Computed values

| crystal | method | remark | vibrational entropy at 300 K [k_B per atom] | zero-point energy [meV/atom] |
|---|---|---|---|---|
| amorphous Al95Sr5 oxide | r²SCAN+rVV10 | a learned potential made the glass | 1.62 | 89.5 |
| a-B0.48C0.37H0.15 (ρ = 2.484 g/cm³) | r²SCAN+rVV10 | a learned potential made the glass; the glass is under strong stress | 0.694 | 162 |
| a-In2O3-Al2O3-SiO2 (30.6 mol% Al2O3 and 14.8 mol% SiO2, balance In2O3) | r²SCAN+rVV10 | a learned potential made the glass | 2.25 | 74.0 |
| a-Ge39Se31Ga30 | r²SCAN+rVV10 | a learned potential made the glass | 4.40 | 29.4 |
| a-Al2O3-La2O3-TiO2 (24.6 mol% TiO2 and 21.9 mol% La2O3, balance Al2O3) | r²SCAN+rVV10 | a learned potential made the glass | 2.08 | 78.7 |
| amorphous Hf39La26Al24Ta11 oxide | r²SCAN+rVV10 | a learned potential made the glass | 2.45 | 68.8 |
| a-TiO2-ZnO-Nb2O5 (37.6 mol% ZnO and 10.5 mol% Nb2O5, balance TiO2) | r²SCAN+rVV10 | a learned potential made the glass | 2.32 | 69.7 |
| a-SnO2-ZnO-Ga2O3 (43.3 mol% ZnO and 11.1 mol% Ga2O3, balance SnO2) | r²SCAN+rVV10 | a learned potential made the glass | 2.51 | 65.7 |